Calculated properties

r2SCAN+U predicts that NiGeF$_6$ [R-3] has an average volume per atom of 11.5 Å³ per atom.
r2SCAN gives Fe(IO$_3$)$_3$ (iron(III) iodate) [P6$_3$] an E above hull of 0.0 meV atom⁻¹, an E$_{coh}$ of 3.16 eV/atom, a ρ$_{calc}$ of 4.93 g/cm3 and a ΔE$_f$ with SOC of -0.528 eV/atom. Experimentally, Fe(IO3)3 (phase not stated) has a density of 4.8 g/cm³ (293 K).
HSE06 gives Tl$_2$PbI$_2$Cl$_2$ [Cm] a computed energy band gap of 3.23 eV.
r2SCAN predicts that K$_3$B$_6$O$_{10}$Cl (KBOC) [R3m] has a K/G of 1.54, a longitudinal sound velocity v$_L$ of 6.62 km/s, a transverse speed of sound of 3.90 km/s, a v$_m$ of 4.33 km/s, a θ$_{Debye}$ of 548 K and a glass limit of κ$_{lat}$ of 1.5 W m-1 K-1.
r2SCAN predicts that KTl(SH)2 [I4/m] has a principal EFG component V$_{zz}$ at the H site of 2.05 ×10²¹ V/m², a H-site field-gradient asymmetry parameter of 0.00, a modulus of the hydrogen nuclear quadrupole coupling e²Qq/h of 0.141 MHz, a highest H NQR frequency of 0.106 MHz, a principal EFG component V$_{zz}$ at the S site of 16.0 ×10²¹ V/m² and a S-site field-gradient asymmetry parameter of 0.02.
LDA gives Mg$_6$TiO$_8$ [Fm-3m] (remark: doubtful) a conduction-band effective mass of 2.58 m_e.
r2SCAN+rVV10 gives C20H13BrO2S [P-1] a conduction-band effective mass of 6.00 m_e.
r2SCAN gives ZrAu$_5$ [C2/m] a Fermi-level density of states of 0.43 per eV per atom.
r2SCAN+rVV10 predicts that Rb2CoS2 [Ibam] has an elastic constant C$_{44}$ of 3.0 GPa, an elastic constant C$_{55}$ of 14.0 GPa and an elastic constant C$_{66}$ of 6.9 GPa.
r2SCAN gives Hf$_3$GeC [Cmcm] a Fermi-level DOS projected onto Hf 5d orbitals (per eV per Hf atom) of 0.62, a Fermi-level DOS projected onto Ge 4s orbitals (per eV per Ge atom) of 0.011, a Fermi-level DOS projected onto Ge 4p orbitals (per eV per Ge atom) of 0.17 and a Fermi-level DOS projected onto C 2p orbitals (per eV per C atom) of 0.084.
r2SCAN gives Co$_3$Ni/a-HfO$_2$ (remark: a learned potential made the glass; this method failed a lab check: effective work function on HfO₂) a metal gate effective work function of 4.31 eV.
r2SCAN predicts that NdPdSn [P-62m] has a formation energy of -0.97 eV/atom.